mBEEF gives PrSeF (P4/nmm) (remark: other calculations of this phase find no net moment) a magnetic moment of 2.00 μB per formula unit.

DFT (r2SCAN) gives La2CuThO6 (P4/mmm) a magnetic moment of 0.00 μB per formula unit.

DFT (r2SCAN) gives the Ta-Ni-Pt compound TaNiPt2 (I4/mmm) a magnetic moment of 0.00 μB per formula unit.

DFT (r2SCAN) gives Li3GeS2 (R-3m) a magnetic moment of 0.00 μB per formula unit.

DFT-PBEsol gives the Nd-Y-Au-Bi compound NdYAu2Bi4 (P4mm) (remark: another spin order may be lower) a magnetic moment of 3.34 μB per formula unit.

PBE+U gives the manganese nickel fluoride MnNiF4 (Cmmm) a magnetic moment of 3.0 μB per formula unit.

DFT (r2SCAN) gives RbYP2O7 (P21/c) a magnetic moment of 0.00 μB per formula unit.

DFT (r2SCAN) predicts that the cesium titanium fluoride CsTi2F7 (P4/mmm) (remark: the magnetic order is undecided) has a magnetic moment of 2.0 μB per formula unit.